Simulation summary

PbGeTe4 (space group I422) by HSE06 -> cell volume V (12 atoms) 369.0 Å³
GaAlN2 (space group P3m1) by PBE -> cell volume V 134.4 Å³, number of atoms in the cell 12
SiGeO4 (space group C2) by rigid-ion Morse (force field) -> cell volume V 482.9 Å³, number of formula units Z 6
In4Ga2P3As3 (space group Cm) by TPSS -> cell volume V (24 atoms) 618.2 Å³
Hf2Ru (space group P-3m1) by r2SCAN-L -> cell volume V (6 atoms) 110.4 Å³
BaCaAu2 (space group P63/mmc) by r2SCAN -> cell volume V 241.3 Å³, number of formula units Z 2
Li2SrSnTe3Se (space group Cm) by LDA -> cell volume V 449.6 Å³, number of formula units Z 2
In5N3P2 (space group R3m) by PBEsol -> cell volume V (hexagonal axes) 571.2 Å³, number of atoms in the cell 30, volume per atom 19.04 Å³
Sc2Cd (space group Fmmm) by MACE-MPA-0 (machine-learned potential) -> cell volume V (Z = 4) 280.9 Å³, volume per atom 23.41 Å³
InGa5 (space group Immm) by r2SCAN -> cell volume V (12 atoms) 242.8 Å³
La2CuSb4 (space group P-4m2) by r2SCAN+rVV10 -> cell volume V 193.1 Å³, number of formula units Z 1, volume per atom 27.59 Å³
Pb4Ga4GeS12 (space group P-421c) by revPBE -> cell volume V 1125 Å³, number of formula units Z 2
CoAuTe4 (space group P2/m) by r2SCAN+rVV10 -> cell volume V 151.7 Å³, number of formula units Z 1, volume per atom 25.29 Å³
Ga3Al2 (space group Fdd2) by r2SCAN -> cell volume V 697.2 Å³, number of atoms in the cell 40
Ba2NdReO6 (space group C2/m) by r2SCAN -> cell volume V (Z = 4) 622.8 Å³
Cs2HgPo2 (space group C2/m) by PET-MAD-S 1.6 (machine-learned potential) (remark: doubtful: it relaxed to a cell whose proportions differ from the given one's by over 8%) -> cell volume V (Z = 2) 514.3 Å³
CdHgZn4Se2Te4 (space group P2) by optB88-vdW -> cell volume V (12 atoms) 326.8 Å³, volume per atom 27.23 Å³
Mg2RuPdZn (space group Imm2) by SOGGA11 -> cell volume V (10 atoms) 177.5 Å³
SrMgAl3 (space group I-4m2) by SevenNet-0 (machine-learned potential) -> cell volume V (Z = 2) 237.7 Å³
C3H9ClSi (space group P21/m) by r2SCAN+D3(BJ) -> cell volume V 303.6 Å³, number of formula units Z 2
Tl2AlF5 (space group I4mm) by rev-vdW-DF2 -> cell volume V (16 atoms) 312.7 Å³, volume per atom 19.55 Å³
L11 PtAg (space group R-3m) by PET-MAD-S 1.6 (machine-learned potential) -> cell volume V (hexagonal axes) 96.87 Å³, number of atoms in the cell 6
HfTaW2Mo4 (space group P4/mmm) by r2SCAN -> cell volume V (Z = 1) 131.3 Å³
Cr3As (space group Pm-3n) by MACE-MPA-0 (machine-learned potential) -> cell volume V 93.22 Å³, number of atoms in the cell 8